At the MACE-MPA-0 (machine-learned potential) level, InGa2AlO6 (R3) shows a unit cell volume (hexagonal axes) of 312.1 Å³ and a number of atoms in the cell of 30.

At the PBEsol level, CdMg4S3Se2 (R3m) shows a cell volume (hexagonal axes) of 731.5 Å³ and a number of atoms in the cell of 30.

According to BEEF-vdW, AgInSbS4 (Imma) has a volume of the conventional unit cell of 679.2 Å³ and a number of atoms in the cell of 28.

At the HSE06 level, CsNbB2O6 (Pmn21) shows a unit cell volume (Z = 2) of 298.6 Å³.